Calculated properties

monoclinic C2H6NaO3PSe (No. 14)
functional: HSE06
computed direct band gap: 5.16 eV
computed E_g (with SOC): 5.16 eV

tetragonal CdInGaS4 (No. 82)
functional: HSE06
computed direct band gap: 2.94 eV
computed E_g (with SOC): 2.91 eV
experimental value: CdInGaS4 (phase not stated): smallest direct gap 2.85 eV (single crystal, 77 K, optical absorption edge), band gap 2.58 eV (single crystal, 20 K, indirect, optical absorption edge)

rhombohedral RbCeBe2Cl8 (No. 148)
functional: HSE06
computed direct band gap: 4.83 eV

Rb2LaNdS4 (P2/m)
functional: HSE06
remark: 4f levels left out
computed direct band gap: 3.29 eV